Computed values

DFT (r2SCAN) gives Pt2BaS4 in P21/m (absolute temperature 600 K) a median free path of the heat carriers of 13 nm, a thermal-conductivity-weighted median phonon group velocity of 1.8 km s⁻¹ and a median τ_ph (heat carriers) of 6.8 ps. DFT (r2SCAN) gives SnAgLa3S7 in P63 (absolute temperature 300 K) a median free path of the heat carriers of 36 nm, a thermal-conductivity-weighted median phonon group velocity of 2.2 km s⁻¹ and a median τ_ph (heat carriers) of 16 ps. DFT (r2SCAN) predicts that La2Ba2O5 in Pnma (absolute temperature 300 K) has a median free path of the heat carriers of 6.9 nm, a thermal-conductivity-weighted median phonon group velocity of 1.7 km s⁻¹ and a median τ_ph (heat carriers) of 4.4 ps. DFT (r2SCAN) predicts that GaBiTeO6 in P312 (absolute temperature 300 K) has a median free path of the heat carriers of 23 nm, a thermal-conductivity-weighted median phonon group velocity of 2.4 km s⁻¹ and a median τ_ph (heat carriers) of 11 ps. DFT (r2SCAN) gives AlBa4SbO8 in Cmmm (absolute temperature 300 K) a median free path of the heat carriers of 50 nm, a thermal-conductivity-weighted median phonon group velocity of 2.6 km s⁻¹ and a median τ_ph (heat carriers) of 13 ps. r2SCAN+U gives InFe2BiO6 in R3 (absolute temperature 300 K) a median free path of the heat carriers of 67 nm, a thermal-conductivity-weighted median phonon group velocity of 2.8 km s⁻¹ and a median τ_ph (heat carriers) of 21 ps. r2SCAN+rVV10 predicts that Ba2GaGeN in P21/m (at 600 K) has a median free path of the heat carriers of 17 nm, a thermal-conductivity-weighted median phonon group velocity of 2.0 km s⁻¹ and a median τ_ph (heat carriers) of 7.6 ps. DFT (r2SCAN) predicts that YMnS3 in Pnma (at 600 K) has a median free path of the heat carriers of 5.1 nm, a thermal-conductivity-weighted median phonon group velocity of 2.5 km s⁻¹ and a median τ_ph (heat carriers) of 1.8 ps. DFT (r2SCAN) gives CaPtTeO6 in P312 (at 600 K) a median free path of the heat carriers of 20 nm, a thermal-conductivity-weighted median phonon group velocity of 2.8 km s⁻¹ and a median τ_ph (heat carriers) of 7.0 ps. DFT (r2SCAN) predicts that IrZnSbO6 in P42nm (absolute temperature 600 K) has a median free path of the heat carriers of 31 nm, a thermal-conductivity-weighted median phonon group velocity of 3.3 km s⁻¹ and a median τ_ph (heat carriers) of 7.7 ps. DFT (r2SCAN) predicts that Ru2MgO6 in P42/mnm (absolute temperature 300 K) has a median free path of the heat carriers of 79 nm, a thermal-conductivity-weighted median phonon group velocity of 3.9 km s⁻¹ and a median τ_ph (heat carriers) of 18 ps. DFT (r2SCAN) gives PbSb2O6-type CaSb2O6 (absolute temperature 600 K) a median free path of the heat carriers of 19 nm, a thermal-conductivity-weighted median phonon group velocity of 3.0 km s⁻¹ and a median τ_ph (heat carriers) of 5.9 ps.